First-principles data

In3Ga4AsSb6 [P1], neutral In vacancy (site 2 of 3), 28-atom cell, from the pure elements by LDA (remark: doubtful: it includes the strain energy of another functional's geometry) => formation energy 2.66 eV
Tm2Co3Ga9 [Cmcm] by r²SCAN => elastic constant (C44) 84.0 GPa, elastic constant (C55) 77.9 GPa, elastic constant (C66) 67.8 GPa
Ag₂Au₃(110) surface [P4/m], 18.0 Å thick film by BEEF-vdW => density of states within about 0.2 eV of the Fermi level 0.258 states/eV per atom
PtAg₂I₃Br [Amm2] by SCAN => formation energy -0.25 eV/atom
Zn₃PtY₃ [Imm2] by r²SCAN => net magnetic moment 0.06 μB/atom
InAgTeS₄ [Imma] by r2SCAN + spin-orbit coupling (remark: The undoped crystal's own electrons and holes change the coefficient by 10 μV/K or more up to 10¹⁸ per cm³ at 600 K and up to 10¹⁹ at 900 K, and the second set's often at heavier doping and lower temperature too. Those values, of which some even have their sign reversed, hang on the gap, and on giving electrons and holes the same relaxation time. r2SCAN usually makes a gap too narrow. HSE06 gives these bands a gap of 1.16 eV) => undoped carriers of each sign (600 K) 6.8e+16 per cm³, undoped carriers of each sign (900 K) 1.7e+18 per cm³
InBiSrBaO₆(311) surface [F4̄3m] by r²SCAN (remark: perhaps lowered by a distortion) => surface energy 1.12 J/m2
Ba2Fe3PdAs4 [P42/mcm] by r²SCAN => density 6.51 g/cm³, energy above competing phases 9 meV/atom, cohesive energy 4.08 eV/atom, states at Fermi level 0.24 per eV per atom
PaGe(100) surface [Fm3̄m] by r²SCAN => surface energy 1.17 J/m2
ZnMg₃O₄ [Cmmm], +3.6% biaxial (001) strain at constant perpendicular cell length by HSE => calculated smallest direct gap 4.717 eV
AlBN₂ [P3m1], neutral N vacancy (VN) (next to 1 B), 36-atom supercell, elemental reference states by r²SCAN (remark: doubtful) => formation energy 5.13 eV
Ga₂ZnAgBa [I4̄m2] by r²SCAN => unscreened plasma energy of free electrons 4.79 eV, least unscreened plasma energy over polarisations 4.51 eV, lowest plasmon 11.18 eV, plasmonic quality −ε1/ε2 at 633 nm 0.16, sunlight absorbed by an opaque piece 38 %, daylight through a 10 nm film 25 %